Calculated properties

Within HSE06, the fluorine-beryllium pair (F_C–Be_Si) in 4H-silicon carbide (No. 186) is found to have a metastable E(+1/0) - E_VBM of 2.08 eV, a metastable E_CBM - E(+1/0) of 1.06 eV, a metastable E(0/-1) - E_VBM of 1.90 eV and a metastable E_CBM - E(0/-1) of 1.24 eV.
The sulfur-carbon pair (S_O–C_O) in monoclinic gallium oxide was studied in HSE06, where its metastable E(+3/+2) - E_VBM equals 1.62 eV, its metastable E_CBM - E(+3/+2) equals 2.56 eV, its metastable E(+2/+1) - E_VBM equals 2.21 eV, its metastable E_CBM - E(+2/+1) equals 1.98 eV, its metastable E(+1/0) - E_VBM equals 1.61 eV and its metastable E_CBM - E(+1/0) equals 2.57 eV.
Within PBE0, F on O's site in HfO2 (Pca21) is found to have a metastable E(+1/0) - E_VBM of 6.05 eV and a metastable E(0/-1) - E_VBM of 5.78 eV.
Within HSE06, the nitrogen-nitrogen pair (N_O–N_O) in cubic yttrium oxide (No. 206) is found to have a metastable E(+1/0) - E_VBM of 3.53 eV, a metastable E_CBM - E(+1/0) of 2.13 eV, a metastable E(0/-1) - E_VBM of 3.26 eV, a metastable E_CBM - E(0/-1) of 2.40 eV, a metastable E(-1/-2) - E_VBM of 2.93 eV and a metastable E_CBM - E(-1/-2) of 2.73 eV.
Within HSE06, the vacancy-silicon pair (v_Sb–Si_Sb) in gallium antimonide (GaSb) (remark: Si_Sb–v_Sb(-2) can rearrange into a lower defect; the host may rearrange around Si_Sb–v_Sb(-2); Si_Sb–v_Sb can rearrange into a lower defect) is found to have a metastable E(-1/-2) - E_VBM of 0.50 eV and a metastable E_CBM - E(-1/-2) of 0.26 eV.
Mg on Zr's site next to Nb on Zr's site in monoclinic ZrO2 (P21/c) was studied in HSE06, where its metastable E(0/-1) - E_VBM equals 0.85 eV and its metastable E_CBM - E(0/-1) equals 4.36 eV.
Nitrogen on the oxygen site (N_O) in zinc oxide (ZnO) was studied in PBE0, where its metastable E(+2/+1) - E_VBM equals 0.70 eV and its metastable E(+1/0) - E_VBM equals 0.72 eV.